First-principles data

[r2SCAN+rVV10] Rb3LaAc2Te6 [C2/m]: hole effective mass along a = 0.65 m_e, m*_h,b = 0.65 m_e, hole effective mass perpendicular to the ab plane = 2.5 m_e
[r2SCAN+rVV10] chromium antimony trisulfide (CrSbS3) [P21/m, No. 11]: m_h* at 15° from [10−1] = 0.82 m_e, m_h* at 3° from [101] = 0.90 m_e, m*_h,b = 1.0 m_e
[r²SCAN] cesium osmiamate (CsOsO3N) [Pnma, No. 62]: hole effective mass along a = 4.6 m_e, effective mass of holes in the c direction = 6.5 m_e, m*_h,b = 8.5 m_e
[r2SCAN+rVV10] hexagonal rubidium antimonide: m_h (∥ ab) = 2.4 m_e, effective mass of holes in the c direction = 3.0 m_e
[r2SCAN+U] CaNiAs2O7 [P21/c, No. 14]: m*_h,b = 11 m_e
[r2SCAN+rVV10] Cs2CeAc2S6 [C2/m]: m*_h,b = 1.7 m_e, m* of holes at 13° from the a-axis = 1.7 m_e, m_h* (13° from c*) = 6.8 m_e
[r2SCAN+rVV10] Sr2SnBiAs [P21/m]: m*_h,b = 0.70 m_e, m_h* (2° from c*) = 1.5 m_e, m* of holes at 2° from the a-axis = 1.7 m_e
[r2SCAN+U+rVV10] NiTeO4 [P2/m]: m*_h,b = 1.1 m_e